Calculated properties

Crystal & Space group & Method & Average volume per atom [Å^3/atom] \\
\hline
trigonal Ga$_2$VNb$_3$C$_2$ & P3m1, no. 156 & DFT-r2SCAN & 13.8 \\